* Li6Mn2ON2S (Pc): PBE0 unit cell volume 278.9 Å³, number of atoms in the cell 24
* AgZn2GaS4 (I-42m, #121): r2SCAN+rVV10 unit cell volume 323.8 Å³, number of formula units Z 2
* defect chalcopyrite CdGa2S4 (I-4): revPBE+D3 unit cell volume (14 atoms) 305.5 Å³
* Li2NH (P21/m): r²SCAN unit cell volume (Z = 2) 63.60 Å³